Simulation summary

At the r²SCAN+rVV10 level, Al2SbAs in I-42d (at 300 K) shows a phonon frequency below which 50% of the heat is carried of 52 cm^-1 and a phonon frequency below which 90% of the heat is carried of 107 cm^-1.
At the DFT-r2SCAN level, tetragonal Ba$_{2}$SrIn$_{2}$O$_{6}$ in I4/mmm (at T = 300 K) shows a phonon frequency below which 50% of the heat is carried of 60 cm^-1 and a phonon frequency below which 90% of the heat is carried of 437 cm^-1.
At the r²SCAN+U level, triclinic Zr$_{2}$MoO$_{6}$ in P$\bar{1}$ (at T = 600 K) shows a phonon frequency below which 50% of the heat is carried of 99 cm^-1 and a phonon frequency below which 90% of the heat is carried of 263 cm^-1.
According to r²SCAN+rVV10, hexagonal Sb$_{2}$Te (at T = 600 K) has a phonon frequency below which 50% of the heat is carried of 45 cm^-1 and a phonon frequency below which 90% of the heat is carried of 85 cm^-1.
At the DFT-r2SCAN level, monoclinic NiGa$_{2}$S$_{4}$ in C2 (at T = 600 K) shows a phonon frequency below which 50% of the heat is carried of 55 cm^-1 and a phonon frequency below which 90% of the heat is carried of 121 cm^-1.
At the DFT-r2SCAN level, rhombohedral CaPt(BO$_{3}$)$_{2}$ in R$\bar{3}$ (at T = 600 K) shows a phonon frequency below which 50% of the heat is carried of 85 cm^-1 and a phonon frequency below which 90% of the heat is carried of 182 cm^-1.
According to DFT-r2SCAN, tetragonal TlIO$_{4}$ in I4$_{1}$/a (at T = 300 K) has a phonon frequency below which 50% of the heat is carried of 26 cm^-1 and a phonon frequency below which 90% of the heat is carried of 117 cm^-1.
According to DFT-r2SCAN, tetragonal HfTi$_{2}$Pt$_{4}$Sb$_{4}$ in I$\bar{4}$2m (at T = 300 K) has a phonon frequency below which 50% of the heat is carried of 41 cm^-1 and a phonon frequency below which 90% of the heat is carried of 83 cm^-1.